First-principles data

## BaNiO₃ (barium nickelate) in No. 155
r²SCAN+U results
magnetic moment per atom: 0.00 Bohr magnetons per atom

## GeCu₂O₄ in No. 70, +2% biaxial strain in the (110) plane, other dimensions held
DFT (PBEsol) results
remark: doubtful: it relaxed to a cell whose proportions differ from the given one's by over 8%
magnetic moment per atom: 0.00 Bohr magnetons per atom

## TiF (titanium monofluoride) in No. 166
r²SCAN+rVV10 results
magnetic moment per atom: 0.00 Bohr magnetons per atom

## Ni3Rh in Pm-3m
DFT (PBEsol) results
magnetic moment per atom: 0.64 Bohr magnetons per atom

## Mn₃Mo in No. 71
WC results
magnetic moment per atom: 0.86 Bohr magnetons per atom

## SrCaAlGeO₆ in No. 216
r²SCAN+rVV10 results
magnetic moment per atom: 0.00 Bohr magnetons per atom

## Mo₁₀O₂₇ in No. 10
r²SCAN+U results
magnetic moment per atom: 0.01 Bohr magnetons per atom

## Ba₂PrSbO₆ in No. 148
HSE12s results
magnetic moment per atom: 0.20 Bohr magnetons per atom

## V₂MoO₆ in No. 162, +1.2% biaxial strain in the (0001) plane
hybrid DFT (HSE06) results
magnetic moment per atom: 0.44 Bohr magnetons per atom

## orthorhombic Ni₄B₃
DFT (r2SCAN) results
magnetic moment per atom: 0.00 Bohr magnetons per atom

## AlMnPd₆ in No. 123
hybrid DFT (HSE06) results
magnetic moment per atom: 0.67 Bohr magnetons per atom

## MnFeCo₂Ge₂ in No. 26
DFT (r2SCAN) results
magnetic moment per atom: 1.14 Bohr magnetons per atom